- CmBr$_{4}$ (P$\bar{1}$): r2SCAN+rVV10 mean electron effective mass 14.00 electron masses
- Rb$_{2}$IClF$_{6}$ (P1): r²SCAN electron mass (along a) 1.9 m_e, electron mass (at 18° from the normal to the ac plane) 40 m_e
- Lu$_{2}$HgSiO$_{6}$ (P$\bar{1}$): r2SCAN+rVV10 energy above competing phases 15 meV/atom, cohesive energy 6.20 eV/atom
- NpFe2Si2 (I4/mmm): r²SCAN largest spin moment within a sphere 3.55 μB
- Y$_{3}$ZnIn$_{2}$ (P$\bar{3}$m1): r²SCAN states at the Fermi level 0.60 per eV per atom
- PdTeSe (P3m1): TM volume 21.7 Å³ per atom
- FeGaGe (Fddd), Sn$_\text{Ge}$ defect, 1 of 12 replaced: HSE (remark: doubtful: it includes the strain energy of another functional's geometry) substitution energy 0.18 eV
- La$_{3}$Zn$_{2}$Ga (P4/mmm): r²SCAN states at the Fermi level 0.97 per eV per atom
- InHf$_{3}$N$_{2}$ (P6$_{3}$/mmc): r²SCAN lowest plasma frequency of any direction 2.78 eV, highest plasma frequency of any direction 3.05 eV, plasma frequency along a 3.05 eV, plasma frequency along b 3.05 eV, plasma frequency along c 2.78 eV, root-mean-square Fermi velocity 3.61 10⁵ m/s
- PbSc$_{2}$Te$_{4}$ (Pnma): HSE calculated band gap 1.20 eV
- Sr$_{4}$Bi$_{2}$O (P2$_{1}$/m): HSE calculated band gap 0.57 eV
- Cd$_{2}$Ge$_{2}$AsP$_{3}$ (C2), (11$\bar{1}$) surface, outermost layer CdP, subsurface Ge, from the bulk band edges: HSE surface ionization energy 5.39 eV